compound & space group & method & result \\
\hline
orthorhombic Zn$_{3}$Fe$_{5}$ & Cmmm, #65 & r²SCAN & ε$_{2}$ at 0.5 eV excluding the intraband (Drude) term 75; ε$_{2}$ at 0.75 eV excluding the intraband (Drude) term 43; ε$_{2}$ at 1 eV excluding the intraband (Drude) term 30; ε$_{2}$ at 1.25 eV excluding the intraband (Drude) term 26; ε$_{2}$ at 1.5 eV excluding the intraband (Drude) term 26; ε$_{2}$ at 2 eV excluding the intraband (Drude) term 19 \\
orthorhombic RhNb$_{14}$Ta & Cmmm, #65 & r²SCAN & ε$_{2}$ at 0.5 eV excluding the intraband (Drude) term 107; ε$_{2}$ at 0.75 eV excluding the intraband (Drude) term 46; ε$_{2}$ at 1 eV excluding the intraband (Drude) term 40; ε$_{2}$ at 1.25 eV excluding the intraband (Drude) term 33; ε$_{2}$ at 1.5 eV excluding the intraband (Drude) term 26; ε$_{2}$ at 2 eV excluding the intraband (Drude) term 23 \\
tetragonal ordered Mg$_{0.2}$Zn$_{0.8}$Au & P4/mmm, #123 & r²SCAN & ε$_{2}$ at 0.5 eV excluding the intraband (Drude) term 67; ε$_{2}$ at 0.75 eV excluding the intraband (Drude) term 25; ε$_{2}$ at 1 eV excluding the intraband (Drude) term 21; ε$_{2}$ at 1.25 eV excluding the intraband (Drude) term 14; ε$_{2}$ at 1.5 eV excluding the intraband (Drude) term 12; ε$_{2}$ at 2 eV excluding the intraband (Drude) term 15 \\
monoclinic MoTi$_{2}$C$_{2}$ & C2/m, #12 & r²SCAN & ε$_{2}$ at 3 eV excluding the intraband (Drude) term 16; ε$_{2}$ at 5 eV excluding the intraband (Drude) term 11 \\
hexagonal NiSmAs & P$\bar{6}$m2, #187 & r²SCAN & ε$_{2}$ at 3 eV excluding the intraband (Drude) term 6.6; ε$_{2}$ at 5 eV excluding the intraband (Drude) term 8.5 \\
tetragonal Pt$_{4}$YLa$_{2}$Ge$_{3}$ & P$\bar{4}$m2, #115 & r²SCAN & ε$_{2}$ at 0.5 eV excluding the intraband (Drude) term 43; ε$_{2}$ at 0.75 eV excluding the intraband (Drude) term 33; ε$_{2}$ at 1 eV excluding the intraband (Drude) term 26; ε$_{2}$ at 1.25 eV excluding the intraband (Drude) term 19; ε$_{2}$ at 1.5 eV excluding the intraband (Drude) term 15; ε$_{2}$ at 2 eV excluding the intraband (Drude) term 13 \\
tetragonal Sn$_{2}$Pt$_{9}$Y & P4/mmm, #123 & r²SCAN & ε$_{2}$ at 0.5 eV excluding the intraband (Drude) term 20; ε$_{2}$ at 0.75 eV excluding the intraband (Drude) term 25; ε$_{2}$ at 1 eV excluding the intraband (Drude) term 30; ε$_{2}$ at 1.25 eV excluding the intraband (Drude) term 37; ε$_{2}$ at 1.5 eV excluding the intraband (Drude) term 33; ε$_{2}$ at 2 eV excluding the intraband (Drude) term 33 \\
tetragonal Al$_{7}$CuSr$_{2}$ & P$\bar{4}$m2, #115 & r²SCAN & ε$_{2}$ at 3 eV excluding the intraband (Drude) term 18; ε$_{2}$ at 5 eV excluding the intraband (Drude) term 4.6 \\
TaNb12Sn3 & Pmmm & r²SCAN & ε$_{2}$ at 0.5 eV excluding the intraband (Drude) term 117; ε$_{2}$ at 0.75 eV excluding the intraband (Drude) term 76; ε$_{2}$ at 1 eV excluding the intraband (Drude) term 55; ε$_{2}$ at 1.25 eV excluding the intraband (Drude) term 44; ε$_{2}$ at 1.5 eV excluding the intraband (Drude) term 36; ε$_{2}$ at 2 eV excluding the intraband (Drude) term 26 \\
Ce2Ru2Sn & Cmmm & r²SCAN & ε$_{2}$ at 3 eV excluding the intraband (Drude) term 22; ε$_{2}$ at 5 eV excluding the intraband (Drude) term 11 \\
rhombohedral Ir$_{2}$Ac$_{4}$Se & R$\bar{3}$m, #166 & r2SCAN+rVV10 & ε$_{2}$ at 0.5 eV excluding the intraband (Drude) term 81; ε$_{2}$ at 0.75 eV excluding the intraband (Drude) term 39; ε$_{2}$ at 1 eV excluding the intraband (Drude) term 25; ε$_{2}$ at 1.25 eV excluding the intraband (Drude) term 22; ε$_{2}$ at 1.5 eV excluding the intraband (Drude) term 22; ε$_{2}$ at 2 eV excluding the intraband (Drude) term 10 \\
tetragonal SnZn$_{2}$Rh$_{4}$Hf & P4/mmm, #123 & r²SCAN & ε$_{2}$ at 0.5 eV excluding the intraband (Drude) term 43; ε$_{2}$ at 0.75 eV excluding the intraband (Drude) term 34; ε$_{2}$ at 1 eV excluding the intraband (Drude) term 23; ε$_{2}$ at 1.25 eV excluding the intraband (Drude) term 23; ε$_{2}$ at 1.5 eV excluding the intraband (Drude) term 22; ε$_{2}$ at 2 eV excluding the intraband (Drude) term 23 \\